Simulation summary

HfMoGe [Pnma] by r2SCAN → plasma frequency 2.99 eV, root-mean-square Fermi velocity 4.05 ×10⁵ m/s, ρλ 23.9 ×10⁻¹⁶ Ω m², minimum plasma energy ħω_p 2.66 eV, plasma frequency along the direction where it is highest 3.17 eV, best-axis ρλ 21.9 ×10⁻¹⁶ Ω m²